DFT results

compound	symmetry	method	unit cell volume [Å³]	number of atoms in the cell
Y<sub>3</sub>Zn<sub>3</sub>Al<sub>2</sub>	Cmcm, No. 63	r²SCAN	678.7	32